Ca2PdCuAl4 (Amm2), neutral calcium vacancy (VCa) (next to 10 Al and 3 Pd), 32-atom cell, chemical potentials of the pure elements by HSE06 (remark: doubtful: it includes the strain energy of another functional's geometry) -> E_f 2.6 eV
film of ScRu on c-BN(001) by r2SCAN with HSE06 band edges (remark: this method failed its lab check) -> ΦBn 3.01 eV, ΦBp 2.77 eV
Fe2Sn3 (P-4c2) by r2SCAN -> g(EF) 0.089 per eV per atom
amorphous Hf0.66Y0.34OxNy (N/(N+O) = 0.3) by r2SCAN+rVV10 (remark: a learned potential made the glass) -> volumetric mass density 8.258 g/cm³, E-modulus 140.397 GPa, mean number of nearest neighbours around a cation 5.987, average bond distance 2.193 angstrom, E_form -3.135 eV per atom
beta-BaZrP2O8 by HSE06+BSE -> binding energy E_bind of the lowest momentum-direct exciton 1.301 eV, optical gap (lowest bright exciton) 4.887 eV, BSE refractive index at 589 nm 1.764
indium(II) sulfide (I4/mmm), electrons in the conduction band by r2SCAN + SOC (remark: The undoped crystal's own electrons and holes change the coefficient by 10 μV/K or more up to 10¹⁹ per cm³ at 600 K and up to 10²⁰ at 900 K, and the second set's often at heavier doping and lower temperature too. Those values hang on the gap, and on giving electrons and holes the same relaxation time. r2SCAN usually makes a gap too narrow. HSE06 gives these bands a gap of 0.63 eV) -> Seebeck coefficient (1e+18 cm⁻³ doping, 300 K) -464 μV K⁻¹, Seebeck coefficient (1e+19 cm⁻³ doping, 300 K) -273 μV K⁻¹, Seebeck coefficient (1e+20 cm⁻³ doping, 300 K) -104 μV K⁻¹, Seebeck coefficient (1e+21 cm⁻³ doping, 300 K) -27 μV K⁻¹
NiPd5C2 (C2) by r2SCAN -> unit-cell edge length a 8.533 angstrom, lattice parameter b 5.064 angstrom, lattice constant c 5.589 angstrom, ρ_calc 10.12 g/cm³, average nearest-neighbor distance ⟨dNN⟩ 1.985 angstrom, lattice angle β of the conventional cell 123.3 deg
Mo5RhIr4 (P4/mmm) by r2SCAN (remark: metallic, and in good metals electrons carry most of the heat) -> K/μ 1.75, speed of longitudinal sound waves 6.12 km s⁻¹, speed of sound (transverse waves) 3.49 km s⁻¹, average sound velocity 3.88 km s⁻¹, Debye temperature θD 471 K, minimum lattice contribution to the thermal conductivity 1.2 W/(m K)
MgAl26As26Te (F-43m) by r2SCANh -> calculated energy gap 2.2 eV
RbSrCuF6 (Imma) by r2SCAN shifted to the HSE06 gap -> energy at which direct absorption first reaches 1 per micrometre 3.51 eV, calculated energy difference ΔE (absorption onset minus band gap) 0.01 eV, energy at which direct absorption first reaches 10 per micrometre 4.27 eV, direct optical absorption coefficient α at λ = 589 nm 0.00 per μm, theoretical maximum power conversion efficiency of a 0.5 μm thick solar cell from direct absorption 0.9 %
P21/c LaTaO4(001) on R-3 CaPtF6(01-12) by r2SCAN+rVV10 -> ideal work of separation (W_sep) 0.804 J m⁻², shortest nearest-neighbour distance across the interface 2.23 angstrom, interface dipole Δ -0.638 eV
CSe2 (P42/mnm), at 1.5 GPa by optB88-vdW (remark: without LO-TO splitting) -> top zone-centre optical mode 1239 1/cm
Na2LiTlCl6 (R3) by r2SCAN+rVV10 -> principal EFG component Vzz at the Li site 0.021 ×10²¹ V/m², η of the EFG at Li 0.00, size of the Li NMR quadrupolar coupling CQ 0.020 MHz, highest pure quadrupole resonance frequency of lithium 0.010 MHz, principal EFG component Vzz at the Tl site 2.36 ×10²¹ V/m², η of the EFG at Tl 0.00
Nb2SnC MAX phase (P63/mmc) by r2SCAN -> elastic modulus C33 267 GPa, elastic modulus C44 105 GPa, elastic modulus C66 79.0 GPa
NaMnZrS3 (Cmcm) by r2SCAN -> average QTAIM atomic volume of Na 10.1 Å3, average QTAIM atomic volume of Mn 12.2 Å3, average QTAIM atomic volume of Zr 13.3 Å3, average QTAIM atomic volume of S 29.1 Å3
C10H18O4 (P-1) by r2SCAN+rVV10 -> formation energy from the elements -0.4 eV per atom
SrPdZrS3 (P2_1/m) by r2SCAN -> Re(ε) at 633 nm 9.7, imaginary part of the relative permittivity at 633 nm 2.7
Sn2Sc2S5 (P-3m1) by rVV10 -> K0 44 GPa
Ta(NH3)3F5 (P2_1/c) by r2SCAN+rVV10 and r2SCAN -> dimensionless Fröhlich coupling strength for electrons 9.92, Fröhlich electron-phonon coupling parameter for holes 10.8, average ħω_LO 48 meV
Cu2CdSnSeS3 (Cm) by r2SCAN -> volume per atom 22 Å^3/atom
Cs2TlVSe4 (I-42m) by r2SCAN+rVV10 -> shortest V–Se bond length 2.29 angstrom, shortest Tl–Se bond length 3.05 angstrom, shortest Cs–Se bond length 3.51 angstrom
Sn5SiGe6 (P3m1), (0001) biaxial strain, ε∥ = -3%, ε⊥ = 0 by LDA -> density of states N(E) averaged over approximately EF ± 0.4 eV 0.085 states/eV per atom
Ba2RhIrZn6 (R-3m) by r2SCAN -> mean Bader effective charge QB of Ba 1.28 e, mean Bader effective charge QB of Rh -1.11 e, mean Bader effective charge QB of Ir -1.39 e, mean Bader effective charge QB of Zn -0.01 e
lithium hexafluoroaurate (R-3), calculated at 300 K by r2SCAN -> phonon thermal conductivity in the a direction inside one 100 nm grain 1.5 W/(m K), κL along b in a single 100 nm grain 1.5 W/(m K), c-axis κph within one 100 nm crystallite 1.6 W/(m K)